DFT results

With r2SCAN, we obtain for LaAl in Cmcm a total magnetic moment of 0.00 μB per formula unit. Calculations on LiSr2Mg2N3 in R-3m, #166 with r2SCAN+rVV10 yield a total magnetic moment per formula unit of 0.00 μB. With WC, we obtain for CrPt5 in P4/mmm (remark: another spin order may be lower) a net moment of 0.55 μB/formula unit. With r2SCAN, we obtain for BaBe2(BO3)2 in Fddd, #70 a net moment of 0.00 μB/formula unit.